monoclinic ZrO2 in P21/c, Ta on Zr's site next to a vacancy of O by r2SCAN => (+3/+2) level relative to the valence band maximum 2.61 eV, (+2/+1) level relative to the valence band maximum 2.92 eV, (+1/0) level relative to the valence band maximum 3.64 eV, (0/-1) level relative to the valence band maximum 4.05 eV, (-1/-3) level relative to the valence band maximum 4.36 eV
hexagonal Sr(10-11)/tetragonal IrO2(100) stack, coincidence cell 3 by r2SCAN+rVV10 => ideal work of separation 5.22 J m-2, shortest interatomic distance across the interface 2.22 Å, ΔΦ (Sr relative to IrO2) -3.61 eV